Simulation summary

formula & symmetry & case & functional & result \\
\hline
NiAs-type baria & - & (10$\bar{1}$0) in-plane biaxial strain of -2% & LDA & volume 19.1 Å³ per atom \\
C$_{12}$H$_{20}$Cl$_2$PdS$_2$ & P$\bar{1}$, No. 2 & - & r2SCAN+rVV10 & electron mass (at 6° from the normal to the ac plane) 1.1 m_e; electron mass (at 3° from a) 5.1 m_e \\
AlCm3TiS7 & P63 & - & r²SCAN & mean Bader basin volume (Al) 5.0 Å³; mean Bader basin volume (Cm) 19.4 Å³; mean Bader basin volume (Ti) 10.3 Å³; mean Bader basin volume (S) 26.5 Å³ \\
Ba$_2$SmInSe$_5$ & Cmc2$_1$, No. 36 & - & vdW-DF2 & formation energy -1.72 eV per atom \\
YPt$_3$Sb & I4mm, No. 107 & - & r²SCAN & mean Bader charge (Y) 1.87 e; mean Bader charge (Pt) -0.78 e; mean Bader charge (Sb) 0.47 e \\
LaMgNi$_2$Ge$_2$ & P$\bar{3}$m1, No. 164 & (10$\bar{1}$2) surface plane, ISPIN = 1 & r²SCAN & work function 3.89 eV \\
Hf3Zr3AlBi2 & P-62m & - & r²SCAN & reflectance (450 nm) 43 %; reflectance (550 nm) 55 %; reflectance (633 nm) 55 %; reflectance (650 nm) 55 % \\
In$_2$Ga$_4$O$_9$ & P$\bar{3}$c1, No. 165 & - & r²SCAN & electronic permittivity 4.20; ionic permittivity 10.4; refractive index 2.05; birefringence 0.036; reflectance below the gap 0.118; electronic polarisability 19.6 Å³ per formula unit \\
InGaSb (In fraction 0.1875)–Al$_{0.75}$Ga$_{0.25}$As$_{0.25}$Sb$_{0.75}$ heterointerface, strained to InAs (001) & - & - & HSE06 + SOC & electron barrier from the first layer into the second 0.415 eV; hole barrier from the first layer into the second 0.504 eV; calculated first layer's gap 0.439 eV; calculated second layer's gap 1.36 eV \\
potassium metaaluminate & Pbca, No. 61 & (001) in-plane biaxial strain of +1.6% & HLE16 & electron effective mass 0.53 electron masses \\
hexagonal yttrium(III) oxide & P$\bar{3}$m1, No. 164 & electron carriers & PBEsol on HSE06 bands & highest phonon energy 81 meV \\
YTa$_2$Ga$_4$ & I4/mmm, No. 139 & - & r²SCAN & bulk modulus 134 GPa \\
Hf$_2$ZrN & Cmmm, No. 65 & (100) surface plane & r²SCAN & work function 4.09 eV \\
Na4Co3PaO8 & C2/m & - & r2SCAN+U & effective density of valence states at 300 K 5.3e+19 per cm³; distance to the next valence band of its spin 0.31 eV; distance to the valence top of the other spin 0.31 eV \\
Ti$_4$FeAl$_2$O & P$\bar{3}$m1, No. 164 & - & r²SCAN & nearest neighbours (Ti–O) 2.13 Å; nearest neighbours (Ti–Fe) 2.55 Å; nearest neighbours (Ti–Al) 2.76 Å \\
TiTaB4 & Immm & - & r²SCAN & plasma frequency 6.91 eV; rms Fermi velocity 8.29 ×10⁵ m/s; resistivity times mean free path 8.87 ×10⁻¹⁶ Ω m²; lowest plasma frequency 6.64 eV; highest plasma frequency 7.05 eV; resistivity times mean free path along best axis 8.58 ×10⁻¹⁶ Ω m² \\